DFT results

When Mg2Zr6Co3Ru5 [Pm] is calculated with DFT (r2SCAN), the mean distance from Ru to its 8 nearest neighbours is 2.769 Å and the mean distance from Co to its 8 nearest neighbours is 2.750 Å.